Simulation summary

compound & symmetry & case & method & remark & result \\
\hline
tin (100) (I4₁/amd) on a Ta₃S₂ (010) (Aem2) substrate & - & - & r²SCAN+rVV10 & - & W_sep 0.453 J/m2; shortest interfacial contact distance 2.89 Å; contact potential across the interface -0.828 eV \\
monoclinic BBr₂Cl₃Sc₄ & C2/m & - & r2SCAN & - & Sc–B nearest-neighbor distance 2.29 Å; Sc–Cl nearest-neighbor distance 2.56 Å; Sc–Br nearest-neighbor distance 2.74 Å \\
tetragonal MoO₆V₂ & P4₂/mnm & - & r²SCAN+U & In frozen waves, with the same functional and other k-points, the mode nearest to the one at 320i cm⁻¹ lies at 347i, so that frequency is doubtful; In frozen waves, with the same functional and other k-points, the mode nearest to the one at 226 cm⁻¹ lies at 211, so that frequency is doubtful & B0 252 GPa \\
monoclinic Bi₂In₂Sb₂Te₉ & Cm & 2D sheet, 1-layer slab & PBEsol+D3 & - & surface IP 4.92 eV \\